Calculations on Fe6CoNi2Pd3 (C2/m) with DFT (PBEsol) yield a unit cell volume (24 atoms) of 289.4 Å³.
Calculations on orthorhombic Sr$_{8}$In$_{2}$Sn (No. 71) with DFT (r2SCAN) yield a unit cell volume (22 atoms) of 867.2 Å³ and a volume per atom of 39.42 Å³.
With PET-OMAD-S (machine-learned potential), we obtain for monoclinic Lu$_{2}$Si$_{2}$O$_{7}$ (lutetium disilicate) (No. 12) a unit cell volume of 279.9 Å³, a number of formula units Z of 2 and a volume per atom of 12.72 Å³.
Calculations on rock-salt NaCl (Fm-3m) with MACE-MPA-0 (machine-learned potential) yield a unit cell volume (8 atoms) of 186.5 Å³.
With DFT (r2SCAN), we obtain for rhombohedral La$_{2}$NCl (No. 166) a cell volume (hexagonal axes) of 264.2 Å³ and a number of atoms in the cell of 12.
With DFT (r2SCAN), we obtain for hexagonal SrPtP (No. 187) a cell volume V of 66.03 Å³ and a number of atoms in the cell of 3.
With BEEF-vdW, we obtain for orthorhombic MoIr$_{5}$ (No. 65) a unit cell volume (12 atoms) of 177.3 Å³.
Calculations on tetragonal W$_{3}$Al$_{5}$ (No. 123) with DFT (PBE) yield a unit-cell volume (8 atoms) of 123.4 Å³.
Calculations on TaMoRuCo4Rh (Amm2) with hybrid DFT (HSE06) yield a conventional cell volume (Z = 2) of 195.3 Å³ and a volume per atom of 12.21 Å³.
With hybrid DFT (HSE06), we obtain for monoclinic RbO$_{2}$Cl (No. 15) a conventional cell volume of 398.8 Å³ and a number of formula units Z of 4.
With hybrid DFT (HSE06), we obtain for monoclinic Rb$_{3}$Hg$_{4}$Ge$_{3}$F$_{19}$ (No. 12) a cell volume (Z = 2) of 1176 Å³.
With DFT (PBEsol), we obtain for chalcopyrite AgAlSe2 (I-42d) a unit cell volume (Z = 4) of 384.8 Å³.